First-principles data

compound, symmetry, functional, result
ScInS3, P3m1, optB86b-vdW, volume of the unit cell (5 atoms) 116.8 Å³
MgZnSn2O6, R3, DFT (PBE), "volume of the unit cell (hexagonal axes, 30 atoms) 354.6 Å³"
BaNbO2N, P4mm, hybrid DFT (HSE06), volume of the unit cell 73.30 Å³; number of atoms in the cell 5; volume per atom 14.66 Å³
cadmium carbodiimide, R-3m, hybrid DFT (HSE06), volume of the unit cell (hexagonal axes) 159.9 Å³; number of formula units Z 3